Calculated properties

vdW-DF-cx predicts that vanadium incorporated on the W sublattice in hexagonal S4TaW (P-6m2) (1 in 4) has a density of states within about 0.4 eV of the Fermi level of 0.463 states/eV per atom.
SOGGA predicts that a neutral Ag vacancy in Ag6TeO8 (R-3) (30-atom cell) has a density of states within about 0.4 eV of the Fermi level of 0.382 states/eV per atom.
LDA gives Ta incorporated on the Hf sublattice in rhombohedral Ga6HfPt (R-3m) (25% Ta) a density of states within about 0.4 eV of the Fermi level of 0.321 states/eV per atom.
HSE06 gives Mo incorporated on the Al sublattice in B2 AlRh (Pm-3m) (1 in 16) a density of states within about 0.4 eV of the Fermi level of 0.274 states/eV per atom, a spin polarisation near the Fermi level of 18.78 % and a largest spin moment on one atom of 1.729 μB.
PBEsol predicts that the neutral Zr vacancy (6-fold site) in monoclinic AlSb4SnZr10 (C2) (32-atom cell) has a density of states within about 0.4 eV of the Fermi level of 0.774 states/eV per atom.
r²SCAN gives monoclinic C6HfNbSi4 (Cm) a density of states within about 0.4 eV of the Fermi level of 0.298 states/eV per atom.
HSE06+D3(BJ) predicts that TiWS2Se2 (P-3m1) (-0.5% biaxial strain in the (0001) plane) has a density of states within about 0.4 eV of the Fermi level of 0.139 states/eV per atom, an energy relative to the unstrained cell of 0.759 meV/atom and a mean in-plane stress, positive in tension of -1.324 GPa.
r²SCAN predicts that a neutral Sc vacancy in MgScCo4B4 (P4/mmm) (40-atom cell) has a density of states within about 0.4 eV of the Fermi level of 0.360 states/eV per atom.
AM05 gives orthorhombic Ni2Se2Y7 (Imm2) a density of states within about 0.4 eV of the Fermi level of 0.904 states/eV per atom.
BEEF-vdW gives rhombohedral CoIrZr2 (R-3m) (+2.25% shear strain between [110] and [001]) a density of states within about 0.4 eV of the Fermi level of 0.721 states/eV per atom and a largest spin moment on one atom of 1.207 μB.
LDA gives tetragonal MnNbVZr (P4/mmm) (1 + 1 superlattice) a density of states within about 0.4 eV of the Fermi level of 1.055 states/eV per atom.
HSE06 predicts that Sc5Nb2O12 (C2/m) (-1.5% biaxial strain in the (100) plane) has a density of states within about 0.4 eV of the Fermi level of 0.045 states/eV per atom, an energy relative to the unstrained cell of 4.544 meV/atom and a mean in-plane stress, positive in tension of -4.419 GPa.
LDA gives MoRu12 (Im-3) (on the lattice of MoAl12) a density of states within about 0.4 eV of the Fermi level of 1.341 states/eV per atom.
r²SCAN predicts that orthorhombic Nb3NiPd2Ti6 (Cmmm) (+2.25% shear strain between [100] and [001]) has a density of states within about 0.4 eV of the Fermi level of 0.992 states/eV per atom, an energy relative to the unstrained cell of 1.599 meV/atom and a shear stress of 1.412 GPa.
PBEsol predicts that a neutral H interstitial defect in monoclinic Au2Ca3Ga7 (C2/m) (36-atom cell) has a density of states within about 0.4 eV of the Fermi level of 0.341 states/eV per atom.
SG4 gives LaCuAl3 (Fmm2) a density of states within about 0.4 eV of the Fermi level of 0.306 states/eV per atom.
optB88-vdW gives Rh incorporated on the Ir sublattice in hexagonal CaIrO3 (P6322) (1 in 6) a density of states within about 0.4 eV of the Fermi level of 0.431 states/eV per atom.
mTASK gives rock salt HgS a density of states within about 0.4 eV of the Fermi level of 0.360 states/eV per atom.
r2SCAN+rVV10 gives SnP (Cm) a density of states within about 0.4 eV of the Fermi level of 0.073 states/eV per atom.
PBEsol predicts that W incorporated on the Nb sublattice in trigonal CN2NbTa2 (P3m1) (1 in 4) has a density of states within about 0.4 eV of the Fermi level of 0.366 states/eV per atom.
r²SCAN gives orthorhombic CaCdCu4O6 (Pmm2) (on the lattice of SrCaCu4O6) a density of states within about 0.4 eV of the Fermi level of 0.312 states/eV per atom.
r²SCAN gives tetragonal As4La2MgPd3 (P-4m2) a density of states within about 0.4 eV of the Fermi level of 0.322 states/eV per atom.
LDA gives the neutral Ti vacancy in tetragonal Ni9Sb2Ti (P4/mmm) (48-atom cell) (remark: doubtful: the average over energy may be far from the value at the Fermi level itself, and can even change the other way) a density of states within about 0.4 eV of the Fermi level of 0.729 states/eV per atom.
vdW-DF-cx gives Pt2Fe5Pd (I4/mmm) a density of states within about 0.4 eV of the Fermi level of 0.957 states/eV per atom, a spin polarisation near the Fermi level of -54.99 % and a largest spin moment on one atom of 2.792 μB.